First-principles data

formula	space group	case	theory	E_vac − EF [eV]
orthorhombic Fe4MgP2(211) surface	Pnnm	-	r2SCAN	4.25
beta-ditantalum nitride(11-20) surface	-	10.5 Å thick	PBEsol	3.87